DFT results

| compound | symmetry | theory | energy above hull [meV/atom] | cohesive energy [eV/atom] | states at Fermi level [per eV per atom] | unenhanced Sommerfeld coefficient [mJ/(mol K²)] | density [g/cm³] | formation energy with spin-orbit coupling [eV/atom] |
|---|---|---|---|---|---|---|---|---|
| AgPdIrO$_4$ | Imma | r2SCAN | 121 | 4.17 | 0.39 | 6.37 | 8.57 | -0.560 |